Simulation summary

Q: What does MACE-MPA-0 (machine-learned potential) give for NaCoO2 (space group Pmmn) (remark: doubtful: it relaxed to a cell whose proportions differ from the given one's by over 8%)?
A: The cell volume V (Z = 2) is 85.95 Å³.

Q: What does PBEsol give for CsTaS3 (space group P63mc)?
A: The conventional cell volume (10 atoms) is 270.0 Å³.

Q: What does PBEsol give for Zr<sub>8</sub>Pt<sub>2</sub>InGa<sub>5</sub> (space group I4/mmm)?
A: The cell volume is 587.9 Å³ and the number of formula units Z is 2.

Task: estimate the PBEsol result for ZrTiSi<sub>2</sub> (space group Pmmn).
Answer: unit-cell volume 129.6 Å³ and number of atoms in the cell 8

Task: estimate the PBE result for Cs2Zn2Cl3Br3 (space group P-6m2).
Answer: cell volume (10 atoms) 319.6 Å³

Task: estimate the r2SCAN result for NaBa<sub>3</sub>TaO<sub>6</sub> (space group R-3c).
Answer: cell volume (hexagonal axes, Z = 6) 1096 Å³ and volume per atom 16.61 Å³

Q: What does PET-OMAD-S (machine-learned potential) give for Ti<sub>2</sub>Ir<sub>2</sub>BiSb (space group P-4m2)?
A: The unit-cell volume (Z = 1) is 117.5 Å³ and the volume per atom is 19.58 Å³.

Task: estimate the r²SCAN+rVV10 result for Si<sub>2</sub>As (space group R-3m).
Answer: conventional cell volume (hexagonal axes, 18 atoms) 395.3 Å³

Task: estimate the r2SCAN result for Ba2Zn2Al (space group Immm).
Answer: cell volume (Z = 2) 303.2 Å³

Task: estimate the r²SCANh result for MgPdTeO<sub>6</sub> (space group P312).
Answer: unit cell volume 99.90 Å³, number of formula units Z 1 and volume per atom 11.10 Å³

Q: What does PET-OMat-S (machine-learned potential) give for In<sub>2</sub>YAl<sub>3</sub>N<sub>6</sub> (space group Cm)?
A: The volume of the conventional unit cell (24 atoms) is 322.9 Å³.

Q: What does HSE06 give for HfNb4O8 (space group P63/mmc)?
A: The cell volume is 312.3 Å³ and the number of atoms in the cell is 26.

Q: What does r²SCAN+U+rVV10 give for AuCrF<sub>7</sub> (space group P-1)?
A: The volume of the conventional unit cell is 113.0 Å³ and the number of atoms in the cell is 9.

Task: estimate the PET-OMat-S (machine-learned potential) result for Al6As5Sb (space group P-4m2).
Answer: unit cell volume 295.1 Å³, number of formula units Z 1 and volume per atom 24.59 Å³

Q: What does r²SCAN+D3(BJ) give for HfTe (space group P4/nmm)?
A: The cell volume is 98.31 Å³ and the number of formula units Z is 2.

Task: estimate the PBEsol result for Ti<sub>3</sub>TaIn<sub>2</sub>C<sub>2</sub> (space group P3m1).
Answer: volume of the unit cell (8 atoms) 118.1 Å³ and volume per atom 14.77 Å³